Computed values

InTe (P63/mmc), sheet, 3 layers
functional: r2SCAN+D3(BJ)
cleaving energy: 0.24 J/m²

Ti2MoSi6 (#21), (001) facet, film thickness 6.5 Å
functional: PBEsol
calculated electronic band gap: 0.00 eV